1. copper tantalum selenide (110) with a hexagonal gallium nitride (11-20) overlayer: r²SCAN+rVV10 work of separation per unit area 0.76 J/m2, shortest nearest-neighbor distance across the interface 1.92 angstrom, dipole potential step across the interface -0.14 eV